Computed values

Formula  Space group  Functional  Result
CaIn$_3$Ir$_2$  Cmcm, no. 63  r²SCAN  volume of the conventional unit cell 507.1 Å³; number of formula units Z 4
Ba2Te2SeS3  Amm2  r²SCAN  volume of the conventional unit cell 470.1 Å³; number of atoms in the cell 16; volume per atom 29.38 Å³
monoclinic ordered In0.5Al0.25Ga0.25Se  Cm  PET-OMat-S (machine-learned potential)  volume of the conventional unit cell (16 atoms) 463.7 Å³; volume per atom 28.98 Å³
RbCsPtF6  P312  HSE06  volume of the conventional unit cell (9 atoms) 208.8 Å³; volume per atom 23.20 Å³
BaO$_7$PbV$_2$  P2$_1$/c, no. 14  r2SCAN+rVV10  volume of the conventional unit cell (Z = 4) 682.0 Å³; volume per atom 15.50 Å³
Ga$_2$MoSi  P4/nmm, no. 129  r²SCAN  volume of the conventional unit cell (Z = 20) 1220 Å³
AgAuMg$_2$Sr  Fmm2, no. 42  MACE-MPA-0 (machine-learned potential)  volume of the conventional unit cell 496.0 Å³; number of atoms in the cell 20
Ca$_6$HfO$_8$  Fm$\bar{3}$m, no. 225  r2SCAN+rVV10  volume of the conventional unit cell (60 atoms) 856.8 Å³